Computed values

| formula | symmetry | case | method | electron-phonon coupling constant λ | electron mean free path at 300 K [nm] |
|---|---|---|---|---|---|
| CuNb2Si2 | Immm | - | r2SCAN | 0.375 | 6.225 |
| MoZr3 | Cmmm | cell parameters taken from Ta3Mo | PBEsol | 1.003 | 2.359 |